Mg<sub>2</sub>InSn<sub>2</sub> (space group #127) / r2SCAN / shear modulus G: 10.7 GPa / tensile modulus: 29.8 GPa / Poisson coefficient: 0.39 / ρ<sub>calc</sub>: 5.36 g cm⁻³ / bulk modulus B: 45.9 GPa / universal elastic anisotropy index: 9.6